NaLaAuP (sodium lanthanum gold phosphide) (F-43m, cubic) / DFT (PBEsol) / volume of the unit cell: 356.8 Å³ / number of formula units Z: 4
Na2SiO3 (Cmc21, orthorhombic) / r2SCAN meta-GGA / unit cell volume: 305.8 Å³ / number of atoms in the cell: 24
TaBTe (R-3m, rhombohedral) / BEEF-vdW / cell volume V (hexagonal axes): 313.4 Å³ / number of formula units Z: 6
Al2Se2Te (I41md, tetragonal) / DFT (PBEsol) / unit-cell volume: 558.8 Å³ / number of atoms in the cell: 20
Sc3MgO (scandium magnesium oxide) (Pm-3m, cubic) / r2SCAN meta-GGA / conventional cell volume: 89.86 Å³ / number of atoms in the cell: 5
Y-Pt-Al compound Y4Pt9Al24 (Amm2, orthorhombic) / r2SCAN meta-GGA / cell volume: 2503 Å³ / number of atoms in the cell: 148 / volume per atom: 16.91 Å³
La-Sr-Zn-Sn compound LaSrZn2Sn2 (P-3m1, trigonal) / DFT (PBEsol) / cell volume: 158.1 Å³ / number of formula units Z: 1 / volume per atom: 26.36 Å³
Zr-Ni-Al compound ZrNi2Al5 (I4/mmm, tetragonal) / PET-MAD-S 1.6 (machine-learned potential) / volume of the unit cell: 230.8 Å³ / number of formula units Z: 2
SrCaMgP2 (strontium calcium magnesium phosphide) (Cmc21, orthorhombic) / PET-MAD-S 1.6 (machine-learned potential) / volume of the unit cell: 498.0 Å³ / number of formula units Z: 4 / volume per atom: 24.90 Å³
C6H18Br2N2Pd (C2/m, monoclinic) / rVV10 / cell volume: 588.9 Å³ / number of atoms in the cell: 58
Mo4SnPb3O16 (molybdenum tin lead oxide) (R3, rhombohedral) / HSE06 hybrid DFT / unit-cell volume (hexagonal axes): 1264 Å³ / number of formula units Z: 3 / volume per atom: 17.56 Å³
VTl2F4 (vanadium thallium fluoride) (I4/mmm, tetragonal) / HSE06 hybrid DFT / volume of the conventional unit cell (Z = 2): 248.7 Å³
Ge4PbC3 (P3m1, trigonal) / DFT (PBEsol) / cell volume: 129.1 Å³ / number of formula units Z: 1
Hf-In-Sn compound HfIn2Sn (I-4m2, tetragonal) / HISS / unit-cell volume (8 atoms): 177.1 Å³ / volume per atom: 22.13 Å³
Ag-Zn-Ga compound Ag2Zn8Ga (C2/m, monoclinic) / r²SCAN+rVV10 / unit cell volume (Z = 2): 327.6 Å³
CoRh2Se4 (cobalt rhodium selenide) (Fd-3m, cubic) / SevenNet-0 (machine-learned potential) / cell volume V (Z = 8): 1083 Å³ / volume per atom: 19.33 Å³
LaY(AsO4)2 (I-4, tetragonal) / r2SCAN meta-GGA / volume of the unit cell: 300.0 Å³ / number of formula units Z: 2
ordered YTe0.5Se0.5 (R-3m, rhombohedral) / optB88-vdW / volume of the conventional unit cell (hexagonal axes, 12 atoms): 321.0 Å³ / volume per atom: 26.75 Å³
U-Fe-Ga compound UFeGa (P-62m, hexagonal) / r2SCAN meta-GGA / unit cell volume: 154.8 Å³ / number of atoms in the cell: 9 / volume per atom: 17.20 Å³
CuVF3 (copper vanadium fluoride) (R-3c, rhombohedral) / r²SCAN+U / volume of the unit cell (hexagonal axes): 360.6 Å³ / number of formula units Z: 6
Rb2B4O7 (P-1) / r2SCAN meta-GGA / unit cell volume: 666.1 Å³ / number of formula units Z: 4
WMo2ReSe8 (tungsten molybdenum rhenium selenide) (Pmm2, orthorhombic) / optB88-vdW / conventional cell volume (Z = 1): 256.1 Å³
CdMgS2 (Pmn21) / r²SCAN+D3(BJ) / cell volume: 188.8 Å³ / number of atoms in the cell: 8
BaNi2Ge2O8 (P-1, triclinic) / r2SCAN meta-GGA / volume of the unit cell: 168.6 Å³ / number of atoms in the cell: 13 / volume per atom: 12.97 Å³